[r2SCAN] barium aluminum hydride BaAlH₅ [Pna2₁]: spontaneous polarisation = 7.8 μC/cm², upper-bound estimate of the polarization reversal barrier Eb = 6.4 meV/atom, upper limit on the depth of the polar energy well = 6.4 meV/atom, upper bound on the ideal switching field = 17.4 MV/cm, energy of the nonpolar reference structure relative to the polar phase = 6.4 meV/atom